Simulation summary

- orthorhombic CGeSiSn (space group I212121): DFT (PBEsol) cell volume (Z = 4) 284.4 Å³
- trigonal Al3CoNiRh (space group P3m1): SevenNet-0 (machine-learned potential) cell volume 74.93 Å³, number of formula units Z 1
- FrRbAg2Te2 (space group P-3m1): DFT (PBEsol) unit cell volume 211.1 Å³, number of formula units Z 1, volume per atom 35.19 Å³
- WPt5 (space group P-62m): optB88-vdW unit cell volume 94.42 Å³, number of formula units Z 1
- orthorhombic NaO3Os (space group Pnma): HSEsol cell volume (Z = 4) 211.4 Å³, volume per atom 10.57 Å³
- tetragonal As3KMn4 (space group P4/mmm): DFT (r2SCAN) cell volume V 176.3 Å³, number of formula units Z 1
- tetragonal RuScZn2 (space group I4/mmm): DFT (r2SCAN) cell volume (8 atoms) 119.6 Å³
- monoclinic PRa5S3 (space group P2/m): r2SCAN+rVV10 unit-cell volume (Z = 2) 749.9 Å³, volume per atom 41.66 Å³
- GaB2N2P (space group P3m1): DFT (LDA) unit cell volume 56.65 Å³, number of formula units Z 1
- trigonal ordered In0.5Ga0.5Te (space group P3m1): HSE06+D3 volume of the unit cell (16 atoms) 539.3 Å³, volume per atom 33.71 Å³
- orthorhombic AuNbPt (space group Cmcm): DFT (PBEsol) volume of the conventional unit cell (12 atoms) 193.3 Å³
- trigonal O6PbSiTe (space group P312): DFT (r2SCAN) cell volume V 117.7 Å³, number of atoms in the cell 9
- hexagonal CoSi2 (cobalt disilicide) (space group P6/mmm): OFR2 cell volume (3 atoms) 36.28 Å³
- monoclinic ordered Cs0.4Li0.6At (space group C2/m): DFT (r2SCAN) cell volume V 855.6 Å³, number of atoms in the cell 20, volume per atom 42.78 Å³
- trigonal F6MoPb (space group P312): DFT (r2SCAN) unit cell volume (Z = 1) 136.2 Å³, volume per atom 17.02 Å³
- monoclinic ordered Mg0.25Zn0.75S (space group Cm): MACE-MPA-0 (machine-learned potential) unit-cell volume (16 atoms) 335.5 Å³